Simulation summary

Within r²SCAN+rVV10, hexagonal Y5Sb3 in P6_3/mcm is found to have a mean atoms-in-molecules (AIM) charge on Y of 1.27 e and a mean atoms-in-molecules (AIM) charge on Sb of -2.11 e.
Within LDA, InSn2Sb3 in Cm is found to have an electronic DOS in a window of about ±0.4 eV centered on the Fermi energy of 0.332 states/eV per atom.
Within r2SCAN, rhombohedral Sr2ZnSbO6 in R-3 is found to have a heat of formation of -2.17 eV/atom.
Within Boltzmann equation in r²SCAN, monoclinic Ca2LaBiGe2O9 in P2_1/c (temperature: 300) is found to have a mean fractional phonon linewidth ⟨Γ/ω⟩ at T = 300 K from r²SCAN of 15.1 %.
monoclinic TiNb6Rh2 in C2/m was studied in r2SCAN, where its free-carrier plasma frequency equals 4.11 eV, its Fermi velocity vF (rms) equals 4.26 ×10⁵ m/s, its ρ·λ equals 13.8 ×10⁻¹⁶ Ω m², its min. plasma freq. equals 3.78 eV, its ωp,max equals 4.38 eV and its ρλ along the most favorable axis equals 12.1 ×10⁻¹⁶ Ω m².
orthorhombic TaV2Sb in Ama2 was studied in r2SCAN, where its V/N equals 16.1 A^3/atom.
tetragonal Fe3AlSi2 (1 0 3) in P4/mmm (outermost layer Fe3AlSi2, subsurface Fe3AlSi2) was studied in r2SCAN, where its surface energy equals 2.45 J m⁻².
monoclinic Li5AlSi2O8 in C2 was studied in r2SCAN, where its net magnetization equals 0.00 μB per atom.
Within r²SCAN+rVV10, orthorhombic Ca7As3N2 in Cmmm is found to have a maximum ρλ over the transport axes of 78.2 ×10⁻¹⁶ Ω m².
Within r²SCAN+U, monoclinic Fe17O25 in C2/m is found to have a largest local moment of 3.96 μB, a magnetization of 0.00 T and an energy of the lowest non-ferromagnetic order relative to the ferromagnetic state of -243 meV per magnetic atom.
orthorhombic GaS2 in C222 was studied in r²SCAN+rVV10, where its net magnetization equals 0.00 μB per atom.
tetragonal Zr4TiAg in P4/mmm was studied in r2SCAN, where its electronic DOS at the Fermi energy equals 1.00 per eV per atom.